Computed values

SnSSe in I212121 | DFT-LDA (remark: doubtful: it relaxed to a cell whose proportions differ from the given one's by over 8%) | unit cell volume: 323.7 Å³ | number of atoms in the cell: 12 | volume per atom: 26.98 Å³
lutetium nitride in Fm-3m | hybrid DFT (HSE06) | unit cell volume (8 atoms): 107.7 Å³ | volume per atom: 13.46 Å³
Ge3C in P-3m1 | TM | unit-cell volume: 134.5 Å³ | number of formula units Z: 2 | volume per atom: 16.81 Å³
PbRuTaLi in F-43m | DFT (PBEsol) | volume of the unit cell: 255.6 Å³ | number of atoms in the cell: 16 | volume per atom: 15.97 Å³
WFeB4 in Immm | hybrid DFT (HSE06) (remark: doubtful) | volume of the conventional unit cell: 102.4 Å³ | number of atoms in the cell: 12
ZnHg3S2Te2 in Amm2 | DFT (r2SCAN) | cell volume V: 460.4 Å³ | number of formula units Z: 2
HfSnSi2O8 in Imm2 | PET-OMAD-S (machine-learned potential) | cell volume V (24 atoms): 241.8 Å³
2H-copper aluminum oxide | hybrid DFT (HSE06) | volume of the unit cell (8 atoms): 79.68 Å³ | volume per atom: 9.960 Å³
InV2O4 in I41/amd | DFT (r2SCAN) | unit cell volume: 326.5 Å³ | number of atoms in the cell: 28
LaPbSbO6 in P312 | DFT (r2SCAN) | unit cell volume (Z = 1): 134.2 Å³ | volume per atom: 14.91 Å³
Zn2Mg4Se5Te in P3m1 | PET-MAD-S 1.6 (machine-learned potential) | cell volume V: 314.2 Å³ | number of atoms in the cell: 12
ZrHfBa2O6 in P4/mmm | DFT (PBE) | unit cell volume: 150.1 Å³ | number of formula units Z: 1
AuCuK2Br6 in I4/mmm | r2SCAN+rVV10 | unit cell volume (20 atoms): 591.6 Å³ | volume per atom: 29.58 Å³
CuGaCr4S8 in F-43m | DFT (r2SCAN) | unit cell volume (Z = 4): 982.8 Å³
CrMgRbI6 in P312 | hybrid DFT (HSE06) | cell volume V (9 atoms): 388.7 Å³
3C-silicon carbide | PET-OMat-S (machine-learned potential) | conventional cell volume: 83.81 Å³ | number of atoms in the cell: 8 | volume per atom: 10.48 Å³